Task: estimate the r2SCAN with HSE06 band edges result for a substitutional Fe impurity at the Mg site (Fe_Mg) in Mg₂Ge₃O₈ (C2/m) (in the growth limit that most favours this defect).
Answer: ΔEf(q = +2) with the Fermi energy at the VBM -3.60 eV, ΔEf(q = +1) with the Fermi energy at the VBM -2.85 eV and ΔEf(q = -1) with the Fermi energy at the VBM 6.42 eV

Task: estimate the r2SCAN with HSE06 band edges result for a substitutional vanadium impurity at the Mg site in CuMg₂AlSe₄ (I-42m) (in the growth limit that most favours this defect) (remark: further charges may be stable).
Answer: ΔEf(q = +3) with the Fermi energy at the VBM 0.60 eV, ΔEf(q = +2) with the Fermi energy at the VBM 0.33 eV, ΔEf(q = +1) with the Fermi energy at the VBM -0.24 eV, ΔEf(q = 0) with the Fermi energy at the VBM 1.17 eV and ΔEf(q = -1) with the Fermi energy at the VBM 4.11 eV

Q: What does r2SCAN with HSE06 band edges give for a substitutional Cl impurity at the O site (Cl_O) in orthorhombic CaTiO₃ (4c position, (x, y, z) = (0.48, 0.25, 0.58), growth chemical potentials minimizing the defect's E_form) (remark: further charges may be stable; By its imaginary polar vibration the perfect crystal would distort at 0 K, and these numbers are for the undistorted form)?
A: The ΔEf(q = 0) with the Fermi energy at the VBM is 2.57 eV.

Task: estimate the r2SCAN with HSE06 band edges result for the La self-interstitial (Laᵢ) in tetragonal LaVO₄ (I4₁/amd) (in the growth limit that most favours this defect) (remark: further charges may be stable).
Answer: ΔEf(q = +3) with the Fermi energy at the VBM -6.57 eV, ΔEf(q = +2) with the Fermi energy at the VBM -3.55 eV and ΔEf(q = +1) with the Fermi energy at the VBM 0.52 eV